Calculated properties

We ran HSE06 on a Mn-for-Ga substitution next to a F interstitial in gallium(III) nitride (GaN) (remark: Mn_Ga–F_i can rearrange into a lower defect; F_i can rearrange into a lower defect) and found that its pair binding energy (isolated defects minus complex) for (Mn_Ga-F_i) (q = +2) formed from Mn_Ga (q = +1) + F_i (q = +1) is 0.51 eV, its pair binding energy (isolated defects minus complex) for (Mn_Ga-F_i) (q = +1) formed from Mn_Ga (q = +1) + F_i (q = 0) is 1.15 eV, its pair binding energy (isolated defects minus complex) for (Mn_Ga-F_i) (q = 0) formed from Mn_Ga (q = +1) + F_i (q = -1) is 1.34 eV, its pair binding energy (isolated defects minus complex) for (Mn_Ga-F_i) (q = -1) formed from Mn_Ga (q = 0) + F_i (q = -1) is 1.12 eV and its pair binding energy (isolated defects minus complex) for (Mn_Ga-F_i) (q = -2) formed from Mn_Ga (q = -1) + F_i (q = -1) is -0.26 eV.
When protactinium(IV) oxide (PaO2) [Fm-3m] is calculated with PBEsol + spin-orbit coupling, the superconducting gap Δ is 0.025 meV, the London penetration depth λL is 81 nm, the coherence length ξ is 1200 nm, the Sommerfeld constant γ including the electron-phonon factor (1 + λ) is 10 mJ/(K² mol of formula units), the DOS at EF summed over both spin channels is 1.10 per eV per atom and the Drude plasma energy is 2.8 eV.
When a F-for-O substitution in MgZn2(AsO4)2 [P2_1/c] (site 4e at 0.28 0.64 0.46) is calculated with r2SCAN with HSE06 band edges, the zero-phonon transition energy for hole capture by the q = -1 defect is 3.24 eV, the dFC (hole capture, initial charge state -1) is 1.48 eV, the mean phonon energy ħω for hole capture at q = -1 is 47 meV, the lower bound on the HR factor for hole capture at charge -1 is 31.6, the classical barrier for nonradiative hole capture in charge state -1 is 0.53 eV and the peak emission energy Eem for hole capture at charge -1 (if radiative) is 1.77 eV.
When CuMnSbO6 [P4_2nm] is calculated with r2SCAN+U, the atomic volume is 10 Å³/atom.
When HfZrZn2 [P4mm] is calculated with r2SCAN, the formation energy from the elements is -0.2 eV atom⁻¹.
We ran r2SCAN+rVV10 on Sn4SbP2 [R-3m] and found that its real part of the dielectric function at 633 nm is -24 and its imaginary part of the dielectric function at 633 nm is 39.
When Sc4Co2In5 [P2/m] is calculated with r2SCAN, the mean-field critical temperature is 750 K and the Weiss temperature is 750 K.
We ran AM05 on YCuAg3Zn2 [Fmm2] and found that its D(E) averaged from about 0.4 eV below to about 0.4 eV above EF is 0.431 states/eV per atom.